crystal  symmetry  system  method  remark  electron work function [eV]  experiment
inverse spinel FeGa<sub>2</sub>O<sub>4</sub>  Imma  (211) facet  r2SCAN  -  4.6  -
DyPd2Si2(101) surface  I4/mmm, #139  Pd termination above Si  r2SCAN  -  4.9  -
Cu2TiAl  Fm-3m  (331) surface  r2SCAN  -  4.1  -
LaIr2SnP  P4/nmm  (001) surface, ending in La over Ir  r2SCAN  -  2.2  -
Ca<sub>3</sub>Ni<sub>5</sub>  P6<sub>3</sub>/mmc  (10-10) facet  r2SCAN  -  2.6  -
Mn<sub>2</sub>Ga<sub>2</sub>Si  P-3m1  (01-12) facet  r2SCAN  -  4.5  -
SrCeI<sub>4</sub>  C2/c  (010) facet, terminated by 2 I over Sr  r2SCAN  -  3.2  -
CaCu5-type YFe<sub>5</sub>  P6/mmm  (11-21) facet  r2SCAN  -  3.9  -
MgCu2-type BaPd<sub>2</sub>  -  (111) facet, terminated by Ba over 3 Pd  r2SCAN  -  1.8  -
Fe<sub>5</sub>Sn  Cmmm  (001) facet  r2SCAN+rVV10  -  4.1  -
Ag<sub>3</sub>Cu<sub>2</sub>Al<sub>3</sub>  P3m1  (11-20) facet, 7.1 Å film  MS-B86bl  -  4.2  -
LaAlSi2  P-3m1  (10-12) surface, ending in Al over LaSi2  r2SCAN  -  3.5  -
Re<sub>3</sub>B  R-3c  (01-12) facet  r2SCAN  -  4.6  -
NbC  P6<sub>3</sub>/mmc  (10-10) facet, terminated by 0.5 Nb (out of NbC) over C (out of NbC), Nb (out of NbC), Nb<sub>0.5</sub>C (out of NbC) and NbC  r2SCAN  -  3.6  NbC (Fm-3m): work function = 3.8 eV
La<sub>2</sub>Y<sub>2</sub>Sn<sub>2</sub>O  I4/mmm  (103) facet, terminated by a half-occupied layer of Y over La  r2SCAN  -  2.4  -
Zr<sub>2</sub>InN  -  (11-20) thin film, about 10 Å thick (on the ordered crystal's own axes), with Ga for the outermost In  r2SCAN  -  3.1  -
ordered Y<sub>2</sub>Mg<sub>0.5</sub>Zn<sub>0.5</sub>Ag  R-3m  (10-11) facet, terminated by a half-occupied layer of Mg over Y  r2SCAN  -  3.1  -
CaIrGaAl  R3m  (11-20) facet, 17.1 Å film  vdW-DF-cx  -  3.7  -
Nb<sub>2</sub>VSe<sub>4</sub>  C2/m  (010) facet, 5.2 Å film  PBEsol  not the ground state  4.8  -
ordered NbW<sub>0.5</sub>Mo<sub>1.5</sub>  Cmmm  (010) facet, 20.2 Å film  PBEsol  -  4.6  -
Ca<sub>2</sub>NiAl<sub>3</sub>  P6<sub>3</sub>/mmc  (10-11) facet, terminated by Al over Ni  r2SCAN  -  3.6  -
Ni<sub>2</sub>PTe<sub>2</sub>  P6<sub>3</sub>/mmc  isolated sheet, 2 layers  rVV10  doubtful  4.6  -
YbCu2Si2  -  (100) film, about 8 Å thick, with Au for the outermost Cu  HSE06  -  4.4  -
YTi<sub>2</sub>Co<sub>2</sub>  I4/mmm  (100) facet, 8.2 Å film  BEEF-vdW  -  3.9  -